Q: What does r2SCAN+rVV10 give for MoSeTe on Mo0.5W0.5S2?
A: The binding energy is 17.64 meV/Å², the spacing is 3.666 Å and the interface dipole is -0.097 eV.

Task: estimate the r2SCAN+rVV10 result for monolayer SnS₂ stacked on monolayer W₀.₇₅Mo₀.₂₅Te₂ (remark: unreliable, as it has next to no gap).
Answer: binding energy 14.79 meV/Å², spacing 3.661 Å and interface dipole 0.11 eV

Q: What does r2SCAN+rVV10 give for PtTe2 on PtSeS (remark: unreliable, as it has next to no gap)?
A: The binding energy is 15.32 meV/Å², the spacing is 3.45 Å and the interface dipole is -0.319 eV.

Q: What does r2SCAN+rVV10 give for monolayer BiOCl stacked on monolayer GaSe?
A: The binding energy is 11.4 meV/Å², the spacing is 3.49 Å and the interface dipole is -0.0157 eV.